Within r²SCAN, Ni$_5$Pt$_7$ (Pmm2, no. 25) is found to have a magnitude of m$_s$(Ni) with SOC of 1.04 μ_B and a net spin magnetic moment including spin–orbit interaction of 6.49 μB per formula unit.

CaIrSiO$_6$ (P-31c, no. 163) was studied in r²SCAN, where its magnitude of m$_s$(Ir) with SOC equals 0.99 μ_B and its magnitude of m$_s$(O) with SOC equals 0.15 μ_B.

Within r2SCAN+U, Ta$_2$MoO$_6$ (P4$_2$/mnm, no. 136) is found to have a magnitude of m$_s$(Mo) with SOC of 1.29 μ_B.

Na$_2$NpTeO$_7$ (Ama2, no. 40) was studied in r²SCAN, where its magnitude of m$_s$(Np) with SOC equals 0.79 μ_B.